formula  space group  case  method  result
BeSiSb2  I-42d  Ga on Si's site  the study of a defect (r2SCAN, against HSE06's band edges)  ΔEf of the defect at midgap under optimal growth conditions for its formation -0.06 eV
CaAu₂BiSb  P2₁/m, monoclinic  -  r2SCAN+rVV10  absolute value of eQV_zz/h at the bismuth nucleus 375 MHz; highest NQR transition frequency for Bi 61.9 MHz; zz component of the Sb electric-field-gradient tensor in its principal axis system -6.12 ×10²¹ V/m²; Sb quadrupolar asymmetry parameter ηQ 0.78; absolute value of eQV_zz/h at the antimony nucleus 80.3 MHz; highest NQR transition frequency for Sb 22.0 MHz